Calculated properties

compound	symmetry	functional	remark	result
LuTiO3	Cc	DFT-r2SCAN	the magnetic order is undecided	largest local moment 0.22 μ_B; magnetization 0.06 T; energy of the lowest non-ferromagnetic order relative to the ferromagnetic state 0.0 meV per magnetic atom
Mo₂O₄Sr	P2₁/m	DFT-r2SCAN	-	ρ_calc 5.70 g/cc; decomposition energy (negative if stable) 183 meV/atom; cohesive energy 5.68 eV atom⁻¹